* monoclinic ordered MgSiAs₁.₅P₀.₅ [C2, no. 5]: r2SCAN (∂Eg/∂T)_V at 300 K -0.31 meV/K, band gap ZPR at fixed lattice parameters -69 meV, electron-phonon renormalization of the band gap at 300 K (fixed lattice) -128 meV
* cubic Rh₇Li [Fm3̄m, no. 225]: PBEsol average DOS within approximately ±0.2 eV of the Fermi level 1.131 states/eV per atom, polycrystalline shear modulus in the Voigt-Reuss-Hill approximation 137.7 GPa, Hill-averaged Young's modulus 349.6 GPa, C11 370.4 GPa, C12 193.3 GPa, C44 185.2 GPa
* orthorhombic lanthanum orthophosphate [Cmcm, no. 63]: r2SCAN max. phonon frequency 1149 cm⁻¹, highest long-wavelength LO phonon frequency ωLO 1149 cm⁻¹, arithmetic mean of the phonon frequencies 453 cm⁻¹, Debye characteristic temperature from the first moment of the phonon spectrum 869 K, largest frequency gap in the phonon band structure 294 cm⁻¹, zero-point energy 84.3 meV/atom
* monoclinic NbP₃O₉ [Cc, no. 9]: r2SCAN formation energy -2.31 eV per atom
* KSnIO6 [P312]: r2SCAN formation energy -1.15 eV per atom
* monoclinic potassium thorium phosphate [C2/c, no. 15]: r2SCAN energy above hull (E_hull) 0.0 meV/atom, cohesion energy 6.31 eV per atom, theoretical density 5.40 g/cc, spin-orbit-corrected formation energy per atom -3.142 eV per atom [experimental value: KTh2(PO4)3 (monoclinic, Cc): density 5.451 g/cm³ (X-ray diffraction)]
* rhombohedral CsBS₂ [R3̄c, no. 167]: r2SCAN+rVV10 me* (∥ ab) 2.5 m₀, electron effective mass along the c axis 2.7 m₀
* In2HfO5 [Pnma], at 300 K: r2SCAN lattice contribution to the thermal conductivity 2.6 W m-1 K-1, isotopically pure lattice thermal conductivity 2.6 W m-1 K-1, lattice thermal conductivity at a grain size of 100 nm 2.1 W m-1 K-1, phonon thermal diffusivity Dph 1.0 mm²/s, CV 2.58 MJ/(m³ K), heat-capacity-weighted anharmonic linewidth (% of frequency) 5.8
* trigonal CsPr(SeO₄)₂ [P3̄, no. 147]: r2SCAN formation energy -1.65 eV per atom
* CdSe [P63mc], In on Cd's site, site 2b at 1/3 2/3 0.25, in the growth that favours it most: r2SCAN+rVV10 with HSE06 band edges formation energy in the +1 charge state with the Fermi level at the valence band maximum -1.24 eV, formation energy in the 0 charge state with the Fermi level at the valence band maximum 0.30 eV
* orthorhombic CsCdAuS₂ [Cmme, no. 67], neutral Cd vacancy (V_Cd): r2SCAN change in net magnetic moment per vacancy 0.00 Bohr magnetons
* orthorhombic V₃AsN [Cmcm, no. 63]: r2SCAN vanadium 3d density of states at the Fermi energy per eV per vanadium atom 0.91, arsenic 4s density of states at the Fermi energy per eV per arsenic atom 0.008, arsenic 4p density of states at the Fermi energy per eV per arsenic atom 0.098, nitrogen 2p density of states at the Fermi energy per eV per nitrogen atom 0.061
* tetragonal Rb₅LiO₂Te [P4/mmm, no. 123], N at the Te position (N_Te): r2SCAN+rVV10 with HSE06 band edges (remark: further charges may be stable) (+/0) donor level above the valence band 0.87 eV, donor ionization energy (+/0) 1.08 eV
* monoclinic ordered Sc₃PTe₁.₅Se₀.₅ [C2/m, no. 12]: r2SCAN Vzz(P) -0.40 ×10²¹ V/m², ηQ(P) 0.19, Vzz(Se) -2.39 ×10²¹ V/m², ηQ(Se) 0.83
* LaSbS2F2 [Pmn21]: rVV10 me* 0.56 m₀
* MnV(PO4)2 [P1]: r2SCAN+U V/N 12.2 A^3/atom
* rhombohedral ordered CaMg₀.₅Zn₁.₅ [R3̄m, no. 166]: r2SCAN Mg NQCC (absolute value) 1.08 MHz, highest nuclear quadrupole resonance frequency of magnesium 0.325 MHz, Vzz(Zn) 1.20 ×10²¹ V/m², ηQ(Zn) 0.52, Zn NQCC (absolute value) 3.54 MHz, highest nuclear quadrupole resonance frequency of zinc 1.01 MHz
* rhombohedral Co₂AgCu [R3̄m, no. 166], ++−− spin pattern: WC average DOS within approximately ±0.4 eV of the Fermi level 1.420 states/eV per atom, largest atomic spin magnetic moment 1.484 Bohr magnetons
* tetragonal TiH₂(101) grown on rhombohedral Bi₂Te₂S(0001): r2SCAN+rVV10 shortest interatomic distance across the interface 2.62 Å
* tetragonal LuHf₂NbO₈ [I4̄m2, no. 119]: HSE06 (remark: doubtful: two programs disagree under PBEsol) me* 1.09 m₀
* tetragonal CaMgAu₅ [I4̄m2, no. 119]: r2SCAN bare conduction-electron plasma energy Ep 5.20 eV, smallest principal Drude plasma energy ħω_p 4.98 eV, LSPR quality factor −ε′/ε″ (λ = 633 nm) 0.70, absorptance averaged over the solar spectrum in the opaque limit 31 %, luminous transmittance T_lum for a 10 nm thin film 31 %, hyperbolic spectral bandwidth Δ(ħω) 0.00 eV
* monoclinic C₁₇H₁₆O₄S₂ [C2/c, no. 15]: r2SCAN+rVV10 formation energy -0.15 eV per atom
* trigonal FeCo₈ [P3̄1m, no. 162]: r2SCAN theoretical density 8.90 g/cc, cohesion energy 4.72 eV per atom, electronic density of states at the Fermi level N(EF) 0.67 per eV per atom
* Nd4MnOSe6 [P63mc]: r2SCAN shear modulus 30.1 GPa, modulus of elasticity in tension 79.1 GPa, Poisson coefficient 0.32, theoretical density 6.56 g/cc, bulk modulus under hydrostatic loading 71.5 GPa, universal elastic anisotropy index 0.11